Simulation summary

In2ZnSiP4 (I-42m) by B3LYP+SOC -> conventional cell volume 370.1 Å³, number of formula units Z 2
RuMoNb2 (Fm-3m) by vdW-DF-C09 -> conventional cell volume 255.1 Å³, number of formula units Z 4